DFT (r2SCAN) run on Fe4KRbS6 in Amm2 finished: energy above hull = 1 meV/atom, cohesive energy = 4.08 eV/atom, density = 3.16 g/cm³
DFT (r2SCAN) run on Fe2BaS3 in Pm finished: energy above hull = 0.0 meV/atom, cohesive energy = 4.61 eV/atom, density = 4.25 g/cm³
r²SCAN+U run on Ba4SrU3O12 in C2 finished: energy above hull = 0.0 meV/atom, density = 7.35 g/cm³
DFT (r2SCAN) run on tetragonal LaOF finished: energy above hull = 0.0 meV/atom, cohesive energy = 6.71 eV/atom, density = 5.97 g/cm³ [measured: LaOF (phase not stated): density = 6.02 g/cm³]
r²SCAN+rVV10 run on CrTl3Sb2Se6 in C2/m finished: energy above hull = 20 meV/atom, cohesive energy = 3.20 eV/atom, density = 7.23 g/cm³, formation energy with spin-orbit coupling = -0.443 eV/atom
r²SCAN+rVV10 run on ZnSr2Sb2 in Ibam finished: energy above hull = 0.0 meV/atom, cohesive energy = 3.25 eV/atom, density = 5.11 g/cm³, formation energy with spin-orbit coupling = -1.017 eV/atom
DFT (r2SCAN) run on Rh2SrP2 in P3221 finished: energy above hull = 0.0 meV/atom, cohesive energy = 4.99 eV/atom, density = 6.39 g/cm³
DFT (r2SCAN) run on PdPm2RaO5 in P4/mbm (remark: 4f levels left out) finished: energy above hull = 0.0 meV/atom, density = 8.60 g/cm³, formation energy with spin-orbit coupling = -2.848 eV/atom